Computed values

Compound & Space group & Theory & Wavenumber of the most intense Raman band [cm^-1] & Percent area of the most intense Raman band & Raman scattering efficiency of the most intense mode [×10⁻⁹ per cm per sr] & Raman scattering efficiency dS/dΩ summed over all modes [×10⁻⁹ per cm per sr] & Average electronic contribution to the dielectric constant \\
\hline
Sc₂O₂(SeO₃) & P2₁/c & r2SCAN & 869 & 22 & 180 & 830 & 3.75 \\
BeCdGe₂As₄ & I4̄ & r2SCAN & 181 & 25 & 16000 & 62000 & 13.04 \\
K₂Se₃ & Cmc2₁ & r2SCAN+rVV10 and r2SCAN & 241 & 38 & 31000 & 82000 & 5.76 \\
CaAg₂ZrF₈ & I4̄ & r2SCAN & 534 & 37 & 35 & 95 & 2.65 \\
Y₄AgBiS₈ & R3m & r2SCAN+rVV10 and r2SCAN & 311 & 19 & 820 & 4400 & 5.98 \\